Calculated properties

With r2SCAN+rVV10, we obtain for C18H15NO4 (P-1, no. 2) a hole mass mh at 4° off the b-axis of 3.9 m_0 and a hole eff. mass (6° from a) of 10 m_0.
Calculations on TbBiCl6 (C2) with r2SCAN+rVV10 shifted to the HSE06 gap yield a long-wavelength refractive index of 1.91, a high-frequency dielectric constant of 3.64, an optical constant n at 589 nm of 1.96, a birefringence Δn at long wavelengths of 0.062, a birefringence at 589 nm of 0.070 and an Abbe number of 23.
Calculations on Cu2O (Pn-3m, no. 224) with dielectric-dependent hybrid r2SCAN yield a computed SOC-corrected band gap of 1.76 eV. In the lab, it shows a band gap of 2.17 eV (300 K, direct).
Calculations on Au3Nd3Sb4 (I-43d, no. 220) with r2SCAN+rVV10 (remark: 4f levels left out) yield a computed band gap of 0.7 eV.